Within r²SCAN, Co$_4$Au$_2$Si$_7$ in C2/m is found to have a formation energy relative to the convex hull of 72 meV/atom, an E$_{coh}$ per atom of 4.77 eV atom⁻¹, a N(E$_F$) of 0.45 per eV per atom, a γ$_{bare}$ of 13.7 mJ/(mol K²), a D$_{calc}$ of 7.80 g/cc and a SOC-corrected formation energy of -0.286 eV atom⁻¹. Within PBEsol+DMFT, TiIrRhGa in I-4m2 is found to have a coefficient of the T-linear term in the electronic heat capacity of 2.644 mJ/(mol K²). Within r²SCAN, In$_2$Ga$_4$O$_9$ in P-3c1 is found to have a heat capacity at constant volume (50 K) of 33 J/(mol K), a heat capacity at constant volume (100 K) of 106 J/(mol K), a heat capacity at constant volume (200 K) of 222 J/(mol K), a heat capacity at constant volume (298 K) of 285 J/(mol K), a heat capacity at constant volume (600 K) of 346 J/(mol K) and a heat capacity at constant volume (1000 K) of 364 J/(mol K). Within GGA-PBEsol, tin arsenide (SnAs) in P6$_3$/mmc is found to have a S(298.15 K) of 85.78 J/(mol K). Sr2Mg2Au in C2/c was studied in r²SCAN, where its formation energy relative to the convex hull equals 74 meV/atom, its E$_{coh}$ per atom equals 2.43 eV atom⁻¹, its N(E$_F$) equals 0.65 per eV per atom, its γ$_{bare}$ equals 7.60 mJ/(mol K²), its D$_{calc}$ equals 4.54 g/cc and its SOC-corrected formation energy equals -0.349 eV atom⁻¹. Within r²SCAN, Sc$_6$HfIn$_5$ in Immm is found to have a formation energy relative to the convex hull of 58 meV/atom, an E$_{coh}$ per atom of 3.98 eV atom⁻¹, a N(E$_F$) of 0.69 per eV per atom, a γ$_{bare}$ of 19.6 mJ/(mol K²), a D$_{calc}$ of 6.28 g/cc and a SOC-corrected formation energy of -0.436 eV atom⁻¹. Ce$_3$Au$_6$Sn$_5$ in Pmmn was studied in r²SCAN, where its formation energy relative to the convex hull equals 0.0 meV/atom, its E$_{coh}$ per atom equals 4.13 eV atom⁻¹, its N(E$_F$) equals 0.41 per eV per atom, its γ$_{bare}$ equals 13.4 mJ/(mol K²), its D$_{calc}$ equals 11.17 g/cc and its SOC-corrected formation energy equals -0.651 eV atom⁻¹. In experiments on RuSi (P213), the density is 8.3 g/cm³ (cubic, T^4). Within r²SCAN, FeSi-type ruthenium monosilicide (RuSi) in P2$_1$3 is found to have an equilibrium volume at room temperature of 13.10 Å3/atom, a mass density at room temperature of 8.18 g/cc, a bulk modulus K$_0$ in the static approximation of 222 GPa, a bulk modulus (0 K) of 219 GPa, a bulk modulus (300 K) of 215 GPa and a Cp at room temperature of 43.2 J/(mol K). Within r²SCAN, Sr$_2$Ag$_4$Ga$_3$Al in P-4m2 is found to have a formation energy relative to the convex hull of 57 meV/atom, an E$_{coh}$ per atom of 3.02 eV atom⁻¹, a N(E$_F$) of 0.44 per eV per atom, a γ$_{bare}$ of 10.4 mJ/(mol K²) and a D$_{calc}$ of 6.42 g/cc. Within r²SCAN, Ta3Ru in P4/mmm is found to have a lowest q = 0 optical phonon frequency ν$_{opt}$ (minus sign if imaginary) of 117.0 cm^-1, a mean linear thermal expansivity at room temperature of 5.573 10⁻⁶/K, a Grüneisen constant γ at room temperature of 1.682, a C$_P$(T = 300 K) of 97.40 J/(mol K) and a S(298.15 K) of 138.60 J/(mol K). Al4PAs2Sb in P-4m2 was studied in r²SCAN, where its lowest q = 0 optical phonon frequency ν$_{opt}$ (minus sign if imaginary) equals 71.71 cm^-1, its mean linear thermal expansivity at room temperature equals 4.303 10⁻⁶/K, its Grüneisen constant γ at room temperature equals 0.619, its C$_P$(T = 300 K) equals 175.28 J/(mol K) and its S(298.15 K) equals 211.36 J/(mol K). Within r²SCAN, Mn$_2$NiGe in P4/mmm is found to have a formation energy relative to the convex hull of 42 meV/atom, an E$_{coh}$ per atom of 3.97 eV atom⁻¹, a N(E$_F$) of 0.57 per eV per atom, a γ$_{bare}$ of 5.40 mJ/(mol K²) and a D$_{calc}$ of 7.66 g/cc. Within r2SCAN, harmonic, at constant volume, Ti9O2N4 in P-3c1 is found to have a molar heat capacity at constant volume at 298 K (harmonic, r²SCAN) of 286 J/(mol K). Ta$_2$Ni$_3$Pt$_2$ in C2/m was studied in r²SCAN, where its formation energy relative to the convex hull equals 23 meV/atom, its E$_{coh}$ per atom equals 6.43 eV atom⁻¹, its N(E$_F$) equals 0.45 per eV per atom, its γ$_{bare}$ equals 7.35 mJ/(mol K²), its D$_{calc}$ equals 15.95 g/cc and its SOC-corrected formation energy equals -0.538 eV atom⁻¹. Within r²SCAN, ordered LaMg$_{0.5}$Zn$_{1.5}$ in P-3m1 is found to have a formation energy relative to the convex hull of 36 meV/atom, an E$_{coh}$ per atom of 2.64 eV atom⁻¹, a N(E$_F$) of 0.64 per eV per atom, a γ$_{bare}$ of 4.56 mJ/(mol K²) and a D$_{calc}$ of 5.80 g/cc. Within r²SCAN, ScFe$_2$P$_2$ in I4/mmm is found to have a formation energy relative to the convex hull of 25 meV/atom, an E$_{coh}$ per atom of 4.87 eV atom⁻¹, a N(E$_F$) of 0.46 per eV per atom, a γ$_{bare}$ of 5.35 mJ/(mol K²) and a D$_{calc}$ of 5.75 g/cc. Within PBEsol+DMFT, TaNi$_2$Al$_3$ in P4/mmm is found to have a coefficient of the T-linear term in the electronic heat capacity of 5.232 mJ/(mol K²). Ti$_3$Sn$_{12}$TeO$_{32}$ in Fmmm (element: Te) was studied in a learned potential, harmonic, at constant volume, without any electrons' part, on a structure that the potential relaxed and DFT didn't, where its harmonic phonon heat capacity at 298 K calculated with a machine-learned potential equals 883 J/(mol K). Within PBEsol+DMFT, Hf2PdN in P63/mmc is found to have a coefficient of the T-linear term in the electronic heat capacity of 7.260 mJ/(mol K²). NbMn$_2$Al$_5$ in I4/mmm was studied in r²SCAN, where its formation energy relative to the convex hull equals 35 meV/atom, its E$_{coh}$ per atom equals 4.22 eV atom⁻¹, its N(E$_F$) equals 0.41 per eV per atom, its γ$_{bare}$ equals 7.68 mJ/(mol K²) and its D$_{calc}$ equals 4.83 g/cc. Within r2SCAN+U, ZnScCrO$_4$ in Imma is found to have a phonon entropy S$_{ph}$(50 K) of 4.2 J/(mol K), a phonon entropy S$_{ph}$(100 K) of 21.7 J/(mol K), a phonon entropy S$_{ph}$(200 K) of 69.3 J/(mol K), a phonon entropy S$_{ph}$(298 K) of 115.5 J/(mol K), a phonon entropy S$_{ph}$(600 K) of 219.8 J/(mol K) and a phonon entropy S$_{ph}$(1000 K) of 304.5 J/(mol K). NiAm$_6$Si$_2$S$_{14}$ in P3 was studied in r²SCAN, where its formation energy relative to the convex hull equals 0.0 meV/atom, its E$_{coh}$ per atom equals 4.57 eV atom⁻¹, its N(E$_F$) equals 0.34 per eV per atom, its γ$_{bare}$ equals 18.6 mJ/(mol K²), its D$_{calc}$ equals 6.77 g/cc and its SOC-corrected formation energy equals -1.599 eV atom⁻¹. Within r2SCAN+DMFT at 600 K with a fixed double counting, V$_8$MoCr$_2$ in C2/m is found to have a magnetic-ion PDOS normalized to the total DOS at the poorer DMFT gap edge (0 when the gap is absent or determined by a wide band) of 0.00 % and an electronic heat capacity coefficient by DMFT of 44 mJ/(mol K²). Sc$_3$CuSe in C2/m was studied in r²SCAN, where its formation energy relative to the convex hull equals 82 meV/atom, its E$_{coh}$ per atom equals 4.48 eV atom⁻¹, its N(E$_F$) equals 0.50 per eV per atom, its γ$_{bare}$ equals 5.90 mJ/(mol K²) and its D$_{calc}$ equals 4.64 g/cc.